Calculations on CdFe₂F₆ (P4₂/mnm) with r2SCAN+U shifted to the HSE06 gap yield a refractive index for 589 nm light polarised normal to the c axis of 1.56 and a n (E ∥ c, λ = 589 nm) of 1.57. With MS-PBEl, we obtain for the (10-10) surface of Hf2TlC (P63/mmc) (14.3 Å film) a mean density of states in a window of roughly ±0.2 eV centred on EF of 0.461 states/eV per atom.